DFT results

tetragonal MoGeSi [P4/nmm]; PET-OMat-S (machine-learned potential); volume of the unit cell (6 atoms): 91.32 Å³; volume per atom: 15.22 Å³
orthorhombic SmFeN<sub>2</sub> [Cmcm]; r2SCAN meta-GGA; volume of the unit cell: 213.0 Å³; number of formula units Z: 4
trigonal GaB<sub>2</sub>NP<sub>2</sub> [P3m1]; HSE06 hybrid DFT; cell volume V (Z = 1): 70.26 Å³; volume per atom: 11.71 Å³
orthorhombic Sn<sub>2</sub>Cd<sub>2</sub>PbSeTe<sub>4</sub> [Cmmm]; r2SCAN meta-GGA; cell volume (40 atoms): 1213 Å³
hexagonal TiMoSe<sub>4</sub> [P-6m2]; GFN1-xTB (tight binding) (remark: doubtful: it relaxed to a cell whose proportions differ from the given one's by over 8%); volume of the conventional unit cell: 119.0 Å³; number of formula units Z: 1
monoclinic SnZn<sub>3</sub>O<sub>4</sub> [Cm]; MACE-MPA-0 (machine-learned potential); unit cell volume: 447.1 Å³; number of formula units Z: 4
tetragonal YInN<sub>2</sub> [I4<sub>1</sub>/amd]; DFT-LDA; cell volume (Z = 4): 209.5 Å³
tetragonal Mn<sub>4</sub>BC [I422]; HSE06 hybrid DFT; unit cell volume: 98.09 Å³; number of formula units Z: 2
tetragonal Hf<sub>2</sub>TaNbN<sub>2</sub> [P4mm]; r2SCAN meta-GGA; volume of the unit cell: 84.51 Å³; number of atoms in the cell: 6; volume per atom: 14.08 Å³
AgNCO [P21/m]; r²SCAN+D3(BJ); cell volume V (8 atoms): 112.6 Å³; volume per atom: 14.08 Å³
cubic V<sub>6</sub>PtZn [Pm-3]; MACE-MPA-0 (machine-learned potential); volume of the conventional unit cell: 109.5 Å³; number of formula units Z: 1
delta-erbium(III) sulfide [P2<sub>1</sub>/m]; vdW-DF2; unit cell volume: 744.3 Å³; number of atoms in the cell: 30